First-principles data

According to r2SCAN+U, Mn3O4F2 (P-1) has an elastic tensor component C44 of 66.6 GPa, an elastic tensor component C55 of 91.6 GPa, an elastic tensor component C66 of 102 GPa, an elastic tensor component C14 of 6.7 GPa, an elastic tensor component C15 of -22.3 GPa and an elastic tensor component C16 of 25.0 GPa.

According to PBEsol, monoclinic Ta₂S₅ (C2/m) has a Debye temperature derived from elastic moduli of 203.6 K.

At the HSE06 on a learned potential's paths level, Co vacancy hopping in orthorhombic dicobalt silicate (Pnma) (ion charge: 2, path: the easiest) shows a barrier height for migration of 0.71 eV.

At the HSE06 level, a (112̄0) slab of trigonal SbB₂O₄F (P3₂) (outermost layer F (out of OF), subsurface B (out of SbB₂), O, Sb, a half layer of O and O, from the bulk band edges) shows a conduction band minimum below the vacuum level of 2.35 eV.

According to HSE06+SOC, electrons in Sr2CaO3 (P-3m1) has a Seebeck coefficient at 900 K and a carrier concentration of 1e+18 cm⁻³ of -660 μV/K, a Seebeck coefficient at 900 K and a carrier concentration of 1e+19 cm⁻³ of -462 μV/K, a Seebeck coefficient at 900 K and a carrier concentration of 1e+20 cm⁻³ of -268 μV/K and a Seebeck coefficient at 900 K and a carrier concentration of 1e+21 cm⁻³ of -102 μV/K.

According to optB86b-vdW, tetragonal SrCo₄P₃ (P4/mmm) (on the lattice of SrRh4P3) has a calculated energy band gap of 0.00 eV.

At the r2SCAN level, monoclinic potassium phosphinate (C2/c) shows an elastic tensor component C11 of 53.4 GPa, an elastic tensor component C12 of 15.1 GPa, an elastic tensor component C13 of 17.9 GPa, an elastic tensor component C22 of 25.6 GPa, an elastic tensor component C23 of 5.6 GPa and an elastic tensor component C33 of 30.1 GPa.

At the HSE06 level, tetragonal Ba₄PbTi₂SnO₁₂ (P4/mmm) shows a bandgap calculated with spin–orbit coupling (SOC) of 2.95 eV.